{"formula": "ferroelectric lithium metaniobate", "sg": "R3c, rhombohedral", "case": "O monovacancy (VO)", "xc": "r²SCAN with HSE06 band edges", "remark": "further charges may be stable", "spectral width of the emission at T = 300 K (h⁺ capture, initial q = +1) [eV]": 0.59}
{"formula": "manganese indium tin sulfide (MnIn₄SnS₈)", "sg": "R3m, rhombohedral", "xc": "r2SCAN meta-GGA", "bulk resistivity times mean free path along the axis where the product is largest [×10⁻¹⁶ Ω m²]": 123, "transport spin polarization Pt [%]": 45}
{"formula": "ScGeTaO₆", "sg": "P4₂nm, tetragonal", "case": "Ti atom occupying a Sc lattice site (TiSc), 1 out of 4", "xc": "DFT (PBEsol)", "theoretical maximum gap around the Fermi energy [eV]": 1.817, "theoretical HOMO-LUMO energy gap ΔEHL [eV]": 0.037}
{"formula": "Ta3Mn8In", "sg": "P3m1", "xc": "r2SCAN meta-GGA", "logarithmic derivative of the magnetic moment with respect to volume": 2.22, "bulk modulus of elasticity [GPa]": 103}
{"formula": "intermetallic V₇Mn₆Fe₂", "sg": "P4/mmm, tetragonal", "xc": "r2SCAN meta-GGA", "enthalpy of formation [eV atom⁻¹]": -0.20}
{"formula": "lithium gallium iodide (LiGaI₃)", "sg": "P2₁/m, monoclinic", "xc": "r²SCAN+rVV10", "remark": "with most of the surface rearranged", "particle elongation (Gibbs–Wulff construction)": 1.024, "flatness of the equilibrium crystal shape": 1.37, "percentage of total facet area from the dominant form in the equilibrium morphology [%]": 21, "mean specific surface energy of the Wulff polyhedron [J m⁻²]": 0.19, "nanoparticle formation energy (size 5 nm) [eV atom⁻¹]": -0.829, "sphericity (Wulff construction)": 0.92}
{"formula": "hafnium niobium carbide (Hf₄NbC₅)", "sg": "I4/m, tetragonal", "case": "(100) slab, 14.5 Å thin film", "xc": "HSE06 hybrid DFT", "theoretical E_gap [eV]": 0.00}
{"formula": "FeIn2Te3Se", "sg": "P1", "xc": "r²SCAN+rVV10 shifted to the HSE06 gap", "theoretical onset–gap separation (E_onset − E_gap) [eV]": 0.13, "photon energy at which the direct absorption coefficient reaches 10 μm⁻¹ [eV]": 2.47, "absorption coefficient at 589 nm from direct transitions [per μm]": 4.3, "maximum theoretical PV efficiency for a 0.5-micrometer-thick absorber (direct absorption only) [%]": 22.8}